When CuAu-I ordered InGaAs2 [P-4m2] is calculated with PET-OMAD-S (machine-learned potential), the E − E(P3m1) is -11.89 meV per atom.
We ran r²SCAN on rocksalt cadmium sulfide (remark: doubtful: it includes the strain energy of another functional's geometry) and found that its E − E(P3m1) is 84.52 meV per atom.
When AgGaS2 [R-3m] is calculated with RPA@r2SCAN, the E − E(P3m1) is 7.68 meV per atom.